First-principles data

r²SCAN + spin-orbit coupling run on Ni9FeV2 (#123) finished: orbital moment per V atom (M ∥ c) = -0.012 μB, local orbital moment on V for spin quantisation along the a axis = -0.002 μB
r²SCAN + spin-orbit coupling run on Al2Cr3TaC2 (#156) finished: Ta orbital magnetic moment (spin quantization axis along [1 2 −2]) = 0.001 μB
r²SCAN + spin-orbit coupling run on ScCoSn (P-62m) finished: orbital moment per Sc atom (M ∥ c) = -0.001 μB
r²SCAN + spin-orbit coupling run on NbVMnNi9 (R3m) finished: orbital moment per V atom (M ∥ c) = -0.006 μB, local orbital moment on V for spin quantisation along the a axis = 0.002 μB
r²SCAN + spin-orbit coupling run on CuNiCo2N (#123) finished: orbital moment per Ni atom (M ∥ c) = 0.025 μB, orbital moment per Cu atom (M ∥ c) = 0.003 μB, orbital moment per N atom (M ∥ c) = 0.004 μB, local orbital moment on Co for spin quantisation along the a axis = 0.071 μB
r²SCAN + spin-orbit coupling run on dichromium pentoxide (#63) finished: local orbital moment on Cr for spin quantisation along the a axis = -0.010 μB, orbital moment per Cr atom (M ∥ c) = -0.009 μB
r²SCAN + spin-orbit coupling run on PtNi12Sb3 (#123) finished: orbital moment per Pt atom (M ∥ c) = 0.115 μB, local orbital moment on Pt for spin quantisation along the a axis = 0.116 μB
r²SCAN + spin-orbit coupling run on Ni7Ir (Fm-3m) finished: local orbital moment on Ir for spin quantisation along the a axis = 0.100 μB